With r²SCAN, we obtain for the Fe-Ni-Pt compound FeNiPt2 [#123] a net moment per formula unit of 5.17 μB.
With r²SCAN, we obtain for the rhodium oxide Rh2O3 [#206] a net magnetic moment of 0.00 μB per formula unit.
Calculations on LiAu [I41/amd] with r²SCAN yield a total spin moment of 0.00 μB per formula unit.
Calculations on the rubidium lithium zinc oxide RbLiZn2O3 [#136] with r²SCAN+rVV10 yield a total magnetic moment of 0.00 μB/formula unit.
Calculations on the hafnium vanadium oxide HfVO4 [#115] with GGA-PBEsol (remark: another spin order may be lower) yield a magnetic moment of 1.00 μB/formula unit.
Calculations on the iron gallium nitride Fe6Ga2N [#225] with r²SCAN yield a net moment of 0.00 μB/formula unit.
With r²SCAN+rVV10, we obtain for ZnCoTe2O6 [#14] (remark: another spin order may be lower) a net moment per formula unit of 3.0 μB.
Calculations on the copper barium iron nitride CuBa2Fe2N3 [#15] with r²SCAN yield a magnetic moment of 0.00 μB/formula unit.
Calculations on MgPt3(SO4)6 [#146] with r²SCAN yield a net magnetic moment of 2.00 μB per formula unit.
With r²SCAN, we obtain for the indium nitride InN a net moment per formula unit of 0.00 μB.
Calculations on the strontium zirconium oxide SrZrO3 [#62] with SCAN yield a total magnetic moment of 0.00 μB per formula unit.
Calculations on BaCuSeS [#64] with r²SCAN yield a magnetic moment per formula unit of 0.00 μB.